DFT-r2SCAN predicts that MgV8O9 [C2/m] has a density of 5.46 g/cc and a cohesive energy of the solid of 5.89 eV/atom.

DFT-r2SCAN gives FeRuIrGa [F-43m] a density of 12.95 g/cc, a formation energy with respect to competing phases of -48 meV per atom, a cohesive energy of the solid of 5.58 eV/atom and a density of states at the Fermi level of 0.36 per eV per atom.

r2SCAN+rVV10 predicts that α-quartz GeO2 has a density of 4.39 g/cc and a cohesive energy of the solid of 5.01 eV/atom. Experiment gives GeO2 (P3121) a density of 4.228 g/cm³ (hexagonal, α-quartz type) and a cohesive energy of 4.9094 eV per atom (hexagonal, 0 K).

DFT-r2SCAN gives Ag2CdO4 [P2/c] a density of 6.57 g/cc, a formation energy with respect to competing phases of 157 meV per atom and a cohesive energy of the solid of 2.89 eV/atom.

DFT-r2SCAN predicts that zinc-blende CuCl has a density of 4.28 g/cc, a formation energy with respect to competing phases of 53 meV per atom and a cohesive energy of the solid of 3.15 eV/atom. In the lab, it shows a density of 4.14 g/cm³ (cubic, 298 K) and a cohesive energy of 143 kcal/mol.

r2SCAN+rVV10 predicts that VO2F [Cc] has a density of 3.65 g/cc, a formation energy with respect to competing phases of 51 meV per atom and a cohesive energy of the solid of 5.50 eV/atom.

DFT-r2SCAN predicts that ScBeAlC2 [P3m1] has a density of 3.37 g/cc and a cohesive energy of the solid of 5.87 eV/atom.

DFT-PBE predicts that Rb2MnF6 [P-3m1] has a density of 3.70 g/cc, a formation energy with respect to competing phases of 13 meV per atom and a cohesive energy of the solid of 4.08 eV/atom. Measurements on Rb2MnF6 (cubic, K2PtCl6 type, Fm-3m) find a density of 3.73 g/cm³ (X-ray density).

r2SCAN+rVV10 predicts that Mg3PCl3 [Pm-3m] has a density of 2.49 g/cc, a formation energy with respect to competing phases of 44 meV per atom and a cohesive energy of the solid of 3.53 eV/atom.

r2SCAN+rVV10 gives cotunnite (PbCl2) [Pnma] a density of 5.97 g/cc, a formation energy with respect to competing phases of -754 meV per atom and a cohesive energy of the solid of 3.37 eV/atom. In the lab, PbCl2 (Pnma) shows a density of 5.91 g/cm³ (cotunnite) and a cohesive energy of 797.8 kJ/mol (298 K).

r2SCAN+rVV10 gives Fe2O2F [C2/c] a density of 5.13 g/cc, a formation energy with respect to competing phases of 28 meV per atom and a cohesive energy of the solid of 5.15 eV/atom.

DFT-r2SCAN gives LiN [Pmmm] a density of 1.91 g/cc, a formation energy with respect to competing phases of -44 meV per atom and a density of states at the Fermi level of 0.20 per eV per atom.

r2SCAN+D4 gives U2RhBi2 [Pn-3m] a density of 11.55 g/cc, a formation energy with respect to competing phases of 40 meV per atom and a density of states at the Fermi level of 0.55 per eV per atom.

r2SCAN+rVV10 predicts that Li2Sr2SbP [P-6m2] has a density of 3.80 g/cc, a formation energy with respect to competing phases of 40 meV per atom and a cohesive energy of the solid of 3.36 eV/atom.

DFT-r2SCAN gives RbIO3 [R3m] a density of 4.62 g/cc and a cohesive energy of the solid of 3.11 eV/atom. Experiment gives it a density of 4.56 g/cm³.

r2SCAN+U+rVV10 predicts that Fe(OH)Cl [Cmc21] has a density of 3.47 g/cc and a formation energy with respect to competing phases of 47 meV per atom.

r2SCAN+U gives NaCo2MnO6 [P1] a density of 4.18 g/cc and a formation energy with respect to competing phases of 24 meV per atom.

DFT-r2SCAN predicts that Ga3Al2P3S3 [Pmm2] has a density of 3.22 g/cc, a formation energy with respect to competing phases of 37 meV per atom and a cohesive energy of the solid of 3.97 eV/atom.

DFT-r2SCAN gives CuCrCl4 [P4/mmm] a density of 2.18 g/cc, a formation energy with respect to competing phases of 344 meV per atom and a cohesive energy of the solid of 2.97 eV/atom.

DFT-r2SCAN predicts that Rh2CoGa [I4/mmm] has a density of 10.53 g/cc and a cohesive energy of the solid of 4.98 eV/atom.

DFT-r2SCAN gives Ag3O [P-31m] a density of 9.25 g/cc, a formation energy with respect to competing phases of -17 meV per atom, a cohesive energy of the solid of 2.99 eV/atom and a density of states at the Fermi level of 0.14 per eV per atom.

DFT-r2SCAN predicts that TiO2 [P2/m] has a density of 4.06 g/cc, a formation energy with respect to competing phases of 39 meV per atom and a cohesive energy of the solid of 6.74 eV/atom. In experiments on TiO2 (orthorhombic), the density is 4.17 g/cm³ (293 K). In experiments on TiO2 (rutile, P42/mnm), the cohesive energy is 458 kcal/mol, or 6.62 eV per atom.

DFT-r2SCAN predicts that LaAcAl2O6 [I4/mmm] has a density of 7.65 g/cc, a formation energy with respect to competing phases of 5 meV per atom and a cohesive energy of the solid of 6.77 eV/atom.

r2SCAN+D4 predicts that Bi2Sb2Si2Se3 [P-3m1] has a density of 6.11 g/cc.